| crystal | method | remark | Allen-Feldman thermal conductivity at 300 K [W/(m K)] | thermal diffusivity at 300 K [mm²/s] |
|---|---|---|---|---|
| amorphous Si₀.₅₈H₀.₄₂ (ρ = 1.776 g/cm³) | r2SCAN+rVV10 | a learned potential made the glass; this method failed its lab check; its conductivities tend to be low | 0.435 | 0.266 |